crystal & space group & functional & result \\
\hline
Y₂SeTe₂ & Amm2 & DFT (PBE) & unit cell volume 361.7 Å³; number of atoms in the cell 10; volume per atom 36.17 Å³ \\
BaCuGa₂ & Cmcm & r2SCAN meta-GGA & unit cell volume 365.4 Å³; number of atoms in the cell 16; volume per atom 22.83 Å³ \\
LiCu₃O₃ & P4/nmm & r2SCAN meta-GGA & volume of the unit cell 138.7 Å³; number of atoms in the cell 14 \\
Rb₃LuSc₂Po₆ & C2/m & HSE06 hybrid DFT & unit cell volume 902.4 Å³; number of atoms in the cell 24; volume per atom 37.60 Å³ \\
TaCuGe & Pnma & r2SCAN meta-GGA & cell volume V (Z = 4) 174.7 Å³ \\
Hg₄S₃Te & Cm & DFT (PBEsol) & cell volume (16 atoms) 438.7 Å³ \\
Sr₂MnSnO₆ & I4/m & DFT (PBEsol) & volume of the conventional unit cell (Z = 2) 240.6 Å³ \\
Sr4Ni4SbAs3N2 & P1 & MACE-MPA-0 (machine-learned potential) & unit cell volume 278.0 Å³; number of atoms in the cell 14 \\